Computed values

According to PET-OMat-S+D3(BJ) (machine-learned potential), a freestanding sheet of Sb₂SeTe₂ (No. 160) (thickness of 3 layers) has a cleavage energy of 0.42 J/m2. According to LDA, a sheet of 2H-TaS2 (P63/mmc) (3 layers) has a cleavage energy of 0.32 J/m2. According to PBE+D3(BJ), a freestanding sheet of berndtite (tin disulfide) (No. 164) (thickness of 4 layers) has a cleavage energy of 0.34 J/m2. According to PBE+D3(BJ), a freestanding sheet of InS (indium monosulfide) (No. 194) (thickness of 3 layers) has a cleavage energy of 0.30 J/m2. At the PBE+D3(BJ) level, a sheet of PtS2 (P-3m1) (2 layers) shows a cleavage energy of 0.62 J/m2.